P-type carriers in K3(B12H12)I (R-3m, #166) was studied in HSE06+SOC, where its Seebeck coefficient S at T = 900 K and doping concentration 1e+18 cm⁻³ equals 772 uV/K, its Seebeck coefficient S at T = 900 K and doping concentration 1e+19 cm⁻³ equals 574 uV/K, its Seebeck coefficient S at T = 900 K and doping concentration 1e+20 cm⁻³ equals 375 uV/K and its Seebeck coefficient S at T = 900 K and doping concentration 1e+21 cm⁻³ equals 173 uV/K.

Within r2SCAN meta-GGA, Y4TeSeS2 (P2/m, #10) is found to have a closest Y–S contact distance of 2.68 Å, a closest Y–Se contact distance of 2.99 Å and a closest Y–Te contact distance of 3.08 Å.

Within PET-OMat-S (machine-learned potential), Fe6RuGe (P4/mmm, #123) is found to have a K_0 of 127 GPa.

Within r²SCAN+rVV10, Sr-terminated SrSnO3(010) covered by W(110) (remark: this method failed its lab check) is found to have a work of interfacial separation per unit area of 1.15 J/m2, a W_adh (upper limit 2 × metal surface energy) of 1.15 J/m2 and a contact angle θ of 135 deg.

RbKCdO2 (I4mm, #107) (+3% biaxial strain in the (001) plane) was studied in r²SCANh, where its calculated energy band gap equals 2.77 eV.

EuCoSiN (P4/nmm, #129) was studied in r2SCAN meta-GGA, where its principal component of the electric field gradient at the nitrogen site equals 0.09 ×10²¹ V/m², its (V_xx − V_yy)/V_zz at the N site equals 0.00, its size of the N NMR quadrupolar coupling C_Q equals 0.044 MHz and its highest pure quadrupole resonance frequency of nitrogen equals 0.033 MHz.

Within r²SCAN+rVV10, ScPSe2S2 (P-1, #2) is found to have a hole DOS mass m_dh of 2.9 mₑ, an effective density of states at the valence band edge at 300 K of 1.2e+20 cm⁻³ and a VB1–VB2 splitting of 0.33 eV.

Within DFT-LDA, Cd_In in InGa3P3Sb (Pm, #6) (1 in 4) (remark: doubtful) is found to have an energy of substitution of 0.61 eV.